{"formula": "monoclinic Sr₃Ca₃CoCu₂Al₃", "sg": "Cm", "xc": "SevenNet-0 (machine-learned potential)", "cell volume [Å³]": 737.1, "number of atoms in the cell": 24}
{"formula": "orthorhombic RbKLiTiOF₅", "sg": "Imm2", "xc": "PBEsol", "unit cell volume [Å³]": 268.1, "number of atoms in the cell": 20}
{"formula": "orthorhombic Pb₄SeS₂Te", "sg": "Cmmm", "xc": "MACE-MPA-0 (machine-learned potential)", "conventional cell volume (16 atoms) [Å³]": 483.9}
{"formula": "orthorhombic CaSn₂Se₂S", "sg": "Amm2", "xc": "PET-OMat-S (machine-learned potential)", "volume of the conventional unit cell [Å³]": 639.8, "number of formula units Z": 4}